Calculated properties

Task: estimate the PET-OMAD-S (machine-learned potential) result for half-Heusler TiIrAs in F-43m.
Answer: cell volume 203.1 Å³ and number of atoms in the cell 12

Task: estimate the MACE-MPA-0 (machine-learned potential) result for Ta2TiCo9 in #160.
Answer: cell volume (hexagonal axes) 434.8 Å³ and number of atoms in the cell 36

Task: estimate the r2SCAN meta-GGA result for Y5Pd4Au in P4/mmm.
Answer: cell volume 217.4 Å³ and number of atoms in the cell 10

Task: estimate the DFT (PBEsol) result for Cs2TaBr6 in #225.
Answer: cell volume (Z = 4) 1205 Å³

Q: What does LAK give for Sc2TaNbGe2 in P-4m2?
A: The cell volume is 117.4 Å³ and the number of atoms in the cell is 6.

Task: estimate the r2SCAN meta-GGA result for HoZnSn2 in #129.
Answer: cell volume 182.7 Å³, number of atoms in the cell 8 and volume per atom 22.84 Å³

Q: What does LAK give for chromium(II) chloride in #58?
A: The cell volume is 142.0 Å³ and the number of atoms in the cell is 6.

Q: What does r2SCAN+rVV10 give for K2TeS3 in P21/c?
A: The cell volume (24 atoms) is 739.9 Å³ and the volume per atom is 30.83 Å³.

Q: What does DFT (PBEsol) give for KLaSn2O6 in #123?
A: The cell volume (10 atoms) is 134.3 Å³.

Q: What does r2SCAN meta-GGA give for Ag2Se in P212121?
A: The cell volume is 241.3 Å³ and the number of formula units Z is 4.

Q: What does r2SCAN meta-GGA give for TaSiGe in #151?
A: The cell volume is 136.8 Å³ and the number of formula units Z is 3.

Task: estimate the r2SCAN meta-GGA result for Y6Al2O in Fm-3m.
Answer: cell volume (Z = 4) 875.1 Å³

Q: What does r2SCAN meta-GGA give for K2Cu2Cd(CN)6 in #8?
A: The cell volume is 639.2 Å³ and the number of atoms in the cell is 34.

Task: estimate the MACE-MPA-0+D3(BJ) (machine-learned potential) result for Ga3TeSe2 in Cm.
Answer: cell volume 624.9 Å³ and number of formula units Z 4

Task: estimate the SevenNet-0 (machine-learned potential) result for perovskite magnesium metagermanate.
Answer: cell volume 191.4 Å³ and number of formula units Z 4

Q: What does rev-vdW-DF2 give for Ca2MgSe3 in #71?
A: The cell volume is 289.4 Å³ and the number of atoms in the cell is 12.

Q: What does PET-MAD-S 1.6 (machine-learned potential) give for CaCu2Si2 in #139?
A: The cell volume is 160.1 Å³, the number of formula units Z is 2 and the volume per atom is 16.01 Å³.

Q: What does SCAN+rVV10 give for stannite-type Cu2CdSiTe4?
A: The cell volume is 436.6 Å³, the number of formula units Z is 2 and the volume per atom is 27.28 Å³.

Task: estimate the DFT-LDA result for Ba3Y in #65.
Answer: cell volume (Z = 2) 354.9 Å³

Task: estimate the r2SCAN+rVV10 result for Hg2GeSiAs4 in #82.
Answer: cell volume 391.2 Å³ and number of atoms in the cell 16

Q: What does r2SCAN meta-GGA give for rutile titanium dioxide?
A: The cell volume is 62.41 Å³, the number of formula units Z is 2 and the volume per atom is 10.40 Å³.

Q: What does r2SCAN meta-GGA give for LiCuIn2Te4 in #121?
A: The cell volume (16 atoms) is 506.1 Å³ and the volume per atom is 31.63 Å³.

Q: What does DFT-LDA give for In2Al2P3As in R3m?
A: The cell volume (hexagonal axes) is 551.6 Å³, the number of formula units Z is 3 and the volume per atom is 22.98 Å³.

Q: What does r2SCAN meta-GGA give for RhPt5Ge2 in Cm?
A: The cell volume (16 atoms) is 241.3 Å³.

Task: estimate the r2SCAN+D4 result for YAl7C32N16H32Br24 in C2.
Answer: cell volume 3528 Å³ and number of formula units Z 2

Q: What does DFT (PBEsol) give for LiLa3Bi5 in P63/mcm?
A: The cell volume is 522.5 Å³, the number of atoms in the cell is 18 and the volume per atom is 29.03 Å³.

Q: What does DFT (PBEsol) give for Sn3Ge4Si3 in #44?
A: The cell volume is 504.4 Å³ and the number of formula units Z is 2.

Q: What does EAM (force field) give for CoPd in #12?
A: The cell volume is 105.3 Å³, the number of formula units Z is 4 and the volume per atom is 13.16 Å³.

Task: estimate the r2SCAN meta-GGA result for Mg5Al6O14 in #2.
Answer: cell volume (Z = 2) 466.5 Å³

Q: What does r2SCAN meta-GGA give for KAlGe in #129?
A: The cell volume is 152.5 Å³ and the number of atoms in the cell is 6.

Q: What does DFT (PBEsol) give for BaPdGe3 in #107?
A: The cell volume is 211.1 Å³ and the number of atoms in the cell is 10.

Q: What does r2SCAN meta-GGA give for Ca2Ag in #140?
A: The cell volume is 373.0 Å³, the number of formula units Z is 4 and the volume per atom is 31.08 Å³.